Calculated properties

Ag₂InF₅ (space group Pnma, orthorhombic) | DFT-r2SCAN | electron m* (∥ b) 0.42 m0 | electron effective mass me* along the a direction 0.42 m0 | me*[001] 0.44 m0
Na₂Ga₂GeO₆ (space group C2/m, monoclinic) | DFT-r2SCAN | ΔE_hull 12 meV/atom | atomization energy per atom 4.62 eV/atom | D_calc 4.87 g/cm³
Ti₄AgC₃ (space group P6₃/mmc, hexagonal) | DFT-r2SCAN | mean Bader effective charge QB of Ti 1.65 e | mean Bader effective charge QB of Ag -0.86 e | mean Bader effective charge QB of C -1.91 e
BeZnTe2 (space group P-4m2), -0.75% uniaxial strain along [001] | DFT (LDA) | calculated E_gap 1.82 eV
Ag₄B₉Se₉ (space group P1̄, triclinic) | DFT-r2SCAN | calculated E_gap 1.21 eV
NiTiTaO6 (space group P42nm) | r2SCAN+U shifted to the HSE06 gap | n(0) 2.49 | electronic dielectric constant 6.20 | RI at 589 nm 2.83 | long-wavelength refractive-index anisotropy 0.287 | Δn(589 nm) 0.355 | direct-transition absorption onset at α = 1 × 10⁴ cm⁻¹ 2.28 eV
Rb₂MnO₃ (space group Cmcm, orthorhombic) | r2SCAN+U | conduction-band effective mass 3.90 m0
ordered Na₀.₇₅Li₀.₂₅Cl (space group Imm2, orthorhombic) | DFT-r2SCAN | harmonic average of the effective mass of holes over crystal directions 1.391 m0 | highest zone-center phonon frequency of the computed cell 296.5 cm⁻¹ | LiCl–NaCl mixing energy (P63/mmc endmembers as reference) 17.55 meV/atom
ScCoIr (space group Imma) | DFT-r2SCAN | bulk resistivity times mean free path along the axis where the product is largest 15.4 ×10⁻¹⁶ Ω m² | current spin polarization 24 %
Sr₂PdAl₃ (space group R3̄m, rhombohedral) | DFT-r2SCAN | mean Bader effective charge QB of Sr 1.24 e | mean Bader effective charge QB of Pd -1.50 e | mean Bader effective charge QB of Al -0.33 e
Pd₂Pt₂NiCu₃ (space group P4mm, tetragonal), superlattice period 1 + 1 | DFT-PBEsol | D_calc 13.56 g/cm³ | mean NN distance 2.596 Å | lattice parameter a 3.852 Å | c-axis length 7.035 Å | Pd–neighbour distance averaged over the 8 closest atoms 2.605 Å | Pt–neighbour distance averaged over the 8 closest atoms 2.612 Å
ordered LaPtSb₀.₅P₀.₅ (space group P3m1, trigonal) | DFT-r2SCAN | bulk resistivity times mean free path along the axis where the product is largest 91.3 ×10⁻¹⁶ Ω m²